* K5SnSb3 (P21/c, no. 14): r2SCAN+rVV10 calculated electronic band gap 0.8 eV